formula; space group; method; cell volume V (hexagonal axes) [Å³]; number of formula units Z
KLiB2Br8; R-3; r²SCAN+rVV10; 934.2; 3